orthorhombic BaV<sub>6</sub>O<sub>11</sub> [Cmcm] was studied in r²SCAN+U, where its percent change in lattice parameter a per 1% change in volume equals 0.28, its percentage b-axis strain at 1% volumetric strain equals 0.29 and its percent change in lattice parameter c per 1% change in volume equals 0.44.